First-principles data

DFT (r2SCAN) predicts that La4CoBi2 (I4/mmm) has a conventional cell volume of 450.5 Å³ and a number of atoms in the cell of 14. GAM predicts that trigonal CSi3 (P3m1) has a cell volume (12 atoms) of 174.6 Å³. AM05 gives BeO (P42/mnm) a conventional cell volume (Z = 4) of 57.42 Å³. DFT (r2SCAN) gives orthorhombic Mg4AsBrCl4 (Amm2) a cell volume of 507.1 Å³, a number of formula units Z of 2 and a volume per atom of 25.35 Å³. DFT (r2SCAN) gives Tl5Sn3 (P4/mmm) a conventional cell volume of 236.2 Å³, a number of atoms in the cell of 8 and a volume per atom of 29.52 Å³. DFT (r2SCAN) gives cubic Ba3BiO (Pm-3m) a cell volume of 161.3 Å³, a number of formula units Z of 1 and a volume per atom of 32.26 Å³. DFT (r2SCAN) gives monoclinic Y2MoO6 (P2/c) a unit-cell volume of 445.7 Å³ and a number of formula units Z of 4. r2SCAN+rVV10 predicts that rhombohedral Tl2ZrBr6 (R-3) has a unit cell volume (hexagonal axes, Z = 3) of 857.2 Å³ and a volume per atom of 31.75 Å³. mBEEF gives hexagonal Zr2PtPdGa2 (P-6m2) a conventional cell volume of 101.5 Å³ and a number of formula units Z of 1. DFT (r2SCAN) gives tetragonal In2AlP2Sb (I4mm) a unit cell volume of 278.8 Å³ and a number of atoms in the cell of 12. DFT-PBE predicts that tetragonal NaMgSb (P4/nmm) has a unit cell volume of 167.4 Å³ and a number of atoms in the cell of 6. DFT-PBEsol predicts that orthorhombic RhAlCu2 (Pmm2) has a cell volume of 101.6 Å³, a number of formula units Z of 2 and a volume per atom of 12.71 Å³.